First-principles data

LaMgGa6 (Pmm2) | DFT-r2SCAN | E_hull: 132 meV/atom | crystal binding energy relative to isolated atoms: 3.11 eV per atom | DOS at EF: 0.38 per eV per atom | γ_bare: 7.20 mJ/(mol K²) | crystallographic density Dx: 6.03 g/cm3
HfRh7As2 (I4/mmm) | DFT-r2SCAN | E_hull: 15 meV/atom | crystal binding energy relative to isolated atoms: 5.63 eV per atom | DOS at EF: 0.65 per eV per atom | γ_bare: 15.4 mJ/(mol K²) | crystallographic density Dx: 11.4 g/cm3 | ΔEf with SOC: -0.609 eV per atom
CaCu2Ga2 (I4/mmm) | DFT-r2SCAN | E_hull: 61 meV/atom | crystal binding energy relative to isolated atoms: 3.41 eV per atom | DOS at EF: 0.41 per eV per atom | γ_bare: 4.85 mJ/(mol K²) | crystallographic density Dx: 5.83 g/cm3
Mn2Al3 (I4/mmm) | DFT-r2SCAN | E_hull: 35 meV/atom | crystal binding energy relative to isolated atoms: 3.70 eV per atom | DOS at EF: 0.34 per eV per atom | γ_bare: 4.00 mJ/(mol K²) | crystallographic density Dx: 4.46 g/cm3
Fe2TiIn (P4/mmm) | DFT-r2SCAN | E_hull: 203 meV/atom | crystal binding energy relative to isolated atoms: 4.09 eV per atom | DOS at EF: 0.83 per eV per atom | γ_bare: 7.80 mJ/(mol K²) | crystallographic density Dx: 7.48 g/cm3
Sn (Pm-3m) | DFT-r2SCAN | E_hull: 142 meV/atom | crystal binding energy relative to isolated atoms: 3.12 eV per atom | DOS at EF: 0.55 per eV per atom | γ_bare: 1.29 mJ/(mol K²) | crystallographic density Dx: 6.91 g/cm3 | ΔEf with SOC: 0.140 eV per atom [experiment: Sn (I41/amd): cohesive energy 301.2 kJ/mol (bulk heat of sublimation); Sn (grey, Fd-3m): formation enthalpy -2.09 kJ/mol (298 K, relative to white Sn); Sn (white tin, I41/amd): density 7.29 g/cm³ (288 K); Sn (white, I41/amd): Sommerfeld coefficient 1.75 mJ/(mol K²)]
Ba3Pd2Sn3 (Cmcm) | DFT-r2SCAN | E_hull: 87 meV/atom | crystal binding energy relative to isolated atoms: 3.76 eV per atom | DOS at EF: 0.46 per eV per atom | γ_bare: 8.72 mJ/(mol K²) | crystallographic density Dx: 6.51 g/cm3 | ΔEf with SOC: -0.746 eV per atom
La8Zn2Ge (C2/m) | DFT-r2SCAN | E_hull: 63 meV/atom | crystal binding energy relative to isolated atoms: 3.76 eV per atom | DOS at EF: 0.98 per eV per atom | γ_bare: 25.4 mJ/(mol K²) | crystallographic density Dx: 6.42 g/cm3
Hf2ZrNiPd3As4 (Pm) | DFT-r2SCAN | E_hull: 18 meV/atom | crystal binding energy relative to isolated atoms: 5.11 eV per atom | DOS at EF: 0.09 per eV per atom | γ_bare: 2.3 mJ/(mol K²) | crystallographic density Dx: 9.67 g/cm3 | ΔEf with SOC: -0.848 eV per atom
SrGa2Sn (Pnma) | DFT-r2SCAN | E_hull: 68 meV/atom | crystal binding energy relative to isolated atoms: 3.14 eV per atom | DOS at EF: 0.25 per eV per atom | γ_bare: 2.36 mJ/(mol K²) | crystallographic density Dx: 5.65 g/cm3 | ΔEf with SOC: -0.458 eV per atom
CuPdSe2 (P-1) | DFT-r2SCAN | E_hull: 114 meV/atom | crystal binding energy relative to isolated atoms: 3.44 eV per atom | DOS at EF: 0.44 per eV per atom | γ_bare: 4.16 mJ/(mol K²) | crystallographic density Dx: 6.52 g/cm3
NiInSn (F-43m) | DFT-r2SCAN | E_hull: 0.0 meV/atom | crystal binding energy relative to isolated atoms: 3.64 eV per atom | DOS at EF: 0.34 per eV per atom | γ_bare: 2.37 mJ/(mol K²) | crystallographic density Dx: 8.27 g/cm3 | ΔEf with SOC: -0.198 eV per atom
CaPdCuGe2 (I-4m2) | DFT-r2SCAN | E_hull: 13 meV/atom | crystal binding energy relative to isolated atoms: 4.13 eV per atom | DOS at EF: 0.43 per eV per atom | γ_bare: 5.05 mJ/(mol K²) | crystallographic density Dx: 6.53 g/cm3
Zr5NbPd4 (P4/mmm) | DFT-r2SCAN | E_hull: 89 meV/atom | crystal binding energy relative to isolated atoms: 5.60 eV per atom | DOS at EF: 0.96 per eV per atom | γ_bare: 22.7 mJ/(mol K²) | crystallographic density Dx: 8.55 g/cm3
Ti2VNi12Al (P-6m2) | DFT-r2SCAN | E_hull: 5 meV/atom | crystal binding energy relative to isolated atoms: 4.99 eV per atom | DOS at EF: 0.18 per eV per atom | γ_bare: 6.9 mJ/(mol K²) | crystallographic density Dx: 8.19 g/cm3
MgTiB4 (Immm) | DFT-r2SCAN | E_hull: 74 meV/atom | crystal binding energy relative to isolated atoms: 5.77 eV per atom | DOS at EF: 0.24 per eV per atom | γ_bare: 3.36 mJ/(mol K²) | crystallographic density Dx: 3.56 g/cm3